Simulation summary

Calculations on RuSeS (P213) with r2SCAN yield a principal EFG component Vzz at the Ru site of -4.98 ×10²¹ V/m², a ηQ(Ru) of 0.00, an abs(CQ) for Ru of 55.4 MHz, a highest zero-field quadrupole resonance frequency of the Ru nuclei of 16.6 MHz, a principal EFG component Vzz at the Se site of 33.8 ×10²¹ V/m² and a ηQ(Se) of 0.00.